Simulation summary

Within r2SCAN+rVV10, TiS₂ (R-3m) (remark: elastically unstable) is found to have an elastic constant (C11) of 142 GPa, an elastic constant (C12) of 29.1 GPa, an elastic constant (C13) of 6.4 GPa, an elastic constant (C33) of 30.5 GPa, an elastic constant (C44) of -5.6 GPa and an elastic constant (C14) of 0.7 GPa.
Within r²SCAN, Cd₃BeS₄ (I-42m) is found to have an elastic constant (C11) of 89.9 GPa, an elastic constant (C12) of 57.7 GPa, an elastic constant (C13) of 58.0 GPa, an elastic constant (C33) of 86.0 GPa, an elastic constant (C44) of 33.7 GPa and an elastic constant (C66) of 34.4 GPa.
Within r²SCAN, NdPO4 (P6222) is found to have an elastic constant (C11) of 174 GPa, an elastic constant (C12) of 62.5 GPa, an elastic constant (C13) of 59.6 GPa, an elastic constant (C33) of 251 GPa and an elastic constant (C44) of 42.9 GPa.
Mg3PdAu2 (P4/mmm) was studied in r²SCAN, where its elastic constant (C11) equals 121 GPa, its elastic constant (C12) equals 83.6 GPa, its elastic constant (C13) equals 85.2 GPa, its elastic constant (C33) equals 117 GPa, its elastic constant (C44) equals 59.3 GPa and its elastic constant (C66) equals 57.1 GPa.
Ca₅Al₂N₄ (Cmce) was studied in r²SCAN, where its elastic constant (C11) equals 148 GPa, its elastic constant (C12) equals 42.4 GPa, its elastic constant (C13) equals 40.4 GPa, its elastic constant (C22) equals 154 GPa, its elastic constant (C23) equals 36.1 GPa and its elastic constant (C33) equals 138 GPa.
Within r2SCAN+U, CaY₂VO₆ (P1) is found to have an elastic constant (C11) of 263 GPa, an elastic constant (C12) of 135 GPa, an elastic constant (C13) of 84.0 GPa, an elastic constant (C22) of 251 GPa, an elastic constant (C23) of 82.1 GPa and an elastic constant (C33) of 160 GPa.
Within r²SCAN, Ag₂MnCr₂Se₆ (C2/m) is found to have an elastic constant (C11) of 117 GPa, an elastic constant (C12) of 33.6 GPa, an elastic constant (C13) of 45.3 GPa, an elastic constant (C22) of 98.4 GPa, an elastic constant (C23) of 26.3 GPa and an elastic constant (C33) of 78.4 GPa.
Within r²SCAN, YCu2Si (Cmcm) is found to have an elastic constant (C11) of 185 GPa, an elastic constant (C12) of 79.4 GPa, an elastic constant (C13) of 102 GPa, an elastic constant (C22) of 193 GPa, an elastic constant (C23) of 35.6 GPa and an elastic constant (C33) of 167 GPa.